crystal & system & theory & remark & result \\
\hline
Nb2O5 glass & F atom occupying an O site, site-averaged, EF − E_VBM = 0, reservoirs: F2 molecules and O2 molecules & r²SCAN & the same calculation in HSE06 failed its lab check; a learned potential made the glass & formation energy in charge state +1 -3.28 eV; formation energy in charge state 0 -0.17 eV; formation energy in charge state -1 2.95 eV \\
Al3NO3 glass & interstitial H atom, avg. over sites, EF = 0 at the VBM, H2 molecule reference & HSE06 & this method failed its lab check in oxides; a learned potential made the glass & formation energy in charge state +1 -2.43 eV; formation energy in charge state -1 3.95 eV \\